First-principles data

Task: estimate the an independent-particle absorption spectrum (r2SCAN+rVV10, shifted to HSE06's gap) result for monoclinic Br4ClCs (P2_1/m, no. 11).
Answer: 589 nm birefringence 0.915, real part of the complex refractive index at 589 nm 2.25 and computed blueshift of the optical absorption onset from the electronic band gap 0.43 eV

Q: What does an independent-particle absorption spectrum (r2SCAN, shifted to HSE06's gap) give for triclinic F15Hg8O4Sb3 (P-1, no. 2)?
A: The 589 nm birefringence is 0.358, the real part of the complex refractive index at 589 nm is 1.97 and the computed blueshift of the optical absorption onset from the electronic band gap is 0.12 eV.